Compound; Symmetry; Theory; Result
rhombohedral Co3 Cu3 Pt1; R3m; GGA-PBEsol; "unit cell volume (hexagonal axes) 246.5 Å³; number of formula units Z 3"
tetragonal As1 O5 Ta1; P4/nmm; SevenNet-0 (machine-learned potential); cell volume (Z = 2) 186.3 Å³
orthorhombic Cd1 Ni1 Sn2 Yb2; Pmc2₁; r²SCAN; cell volume (Z = 2) 273.6 Å³
orthorhombic Al2 As1 Ga4 P5; Pmm2; GGA-PBEsol; "volume of the conventional unit cell 247.5 Å³; number of atoms in the cell 12"